Si2GeO6 (space group C2) was studied in SevenNet-0+D3(BJ) (machine-learned potential), where its unit-cell volume (18 atoms) equals 233.4 Å³ and its volume per atom equals 12.97 Å³.
Within MACE-MPA-0 (machine-learned potential), BaSrTi2O6 (space group I4mm, #107) is found to have a unit-cell volume (20 atoms) of 257.5 Å³.
Within PBEsol, SrPbSn2O6 (space group I-42m, #121) is found to have a unit-cell volume of 267.3 Å³ and a number of formula units Z of 2.
Within BEEF-vdW, gray antimony (Sb) is found to have a unit-cell volume (hexagonal axes) of 205.5 Å³, a number of atoms in the cell of 6 and a volume per atom of 34.25 Å³.
YGaAl2N4 (space group P-42m, #111) was studied in PBEsol, where its unit-cell volume equals 99.02 Å³, its number of formula units Z equals 1 and its volume per atom equals 12.38 Å³.
In4As3P (space group Cm, #8) was studied in r²SCAN, where its unit-cell volume (16 atoms) equals 444.5 Å³ and its volume per atom equals 27.78 Å³.
Within r²SCAN+rVV10, Ge3SbTe6 (space group P21/m, #11) is found to have a unit-cell volume (20 atoms) of 594.6 Å³.
Within r²SCAN+rVV10, vacancy-ordered double perovskite Cs2TeCl6 is found to have a unit-cell volume (Z = 4) of 1115 Å³.
ScPtCuSn (space group F-43m, #216) was studied in LAK, where its unit-cell volume (Z = 4) equals 281.7 Å³.
zinc-blende GaAs (space group F-43m) was studied in r²SCAN, where its unit-cell volume equals 181.9 Å³, its number of formula units Z equals 4 and its volume per atom equals 22.74 Å³.
Within HSE06, Sr2Tl3GaP4 (space group Cm, #8) is found to have a unit-cell volume (Z = 2) of 524.5 Å³.
Within revPBE, Sr5Nb4O15 (space group P-3c1, #165) is found to have a unit-cell volume of 670.1 Å³, a number of atoms in the cell of 48 and a volume per atom of 13.96 Å³.
Within r²SCAN, K5LiSe3 (space group P-62m, #189) is found to have a unit-cell volume of 317.5 Å³ and a number of atoms in the cell of 9.
Within r²SCAN, Mg14ZrSn (space group P-6m2, #187) is found to have a unit-cell volume of 359.2 Å³ and a number of atoms in the cell of 16.
Within r²SCAN, CuCd2AlTe4 (space group I-42m) is found to have a unit-cell volume (Z = 2) of 497.8 Å³ and a volume per atom of 31.11 Å³.
Within r²SCAN, MgLu2SiO6 (space group R-3) is found to have a unit-cell volume (hexagonal axes) of 302.4 Å³ and a number of formula units Z of 3.